Calculated properties

Formula & Symmetry & Case & Functional & Static relative permittivity & measured \\
\hline
TlGaF$_6$ & R-3 & - & DFT-r2SCAN & 7.5 & - \\
SrSnF$_6$ & R-3m & - & DFT-r2SCAN & 12.3 & - \\
Li$_2$ZrTeO$_6$ & R3 & - & DFT-HSE06 & 20.3 & - \\
InPO4 & Pnma & - & DFT-HSE06 & 9.4 & - \\
scheelite-type BaWO$_4$ & - & - & DFT-HSE06 & 9.1 & static permittivity 8.1 (scheelite, ceramic, at microwave frequency) \\
Ge$_3$Se$_4$O$_2$ & P1 & +2.4% biaxial strain in the (010) plane & DFT-PBEsol & 13.5 & - \\
SrZn$_2$O$_3$ & Immm & - & r²SCAN0 & 19.0 & - \\
CsBrF$_6$ & R-3 & - & DFT-r2SCAN & 6.4 & - \\
Ba2SrMoO6 & C2/m & - & DFT-r2SCAN & 29.0 & - \\
ScIn$_2$YN$_4$ & Pmm2 & - & DFT-PBEsol & 12.4 & - \\
ZrSn2F8 & C2/m & - & r²SCAN and r²SCAN+rVV10 & 14.0 & - \\
HgP$_2$ & Pna2$_1$ & - & DFT-r2SCAN & 15.5 & - \\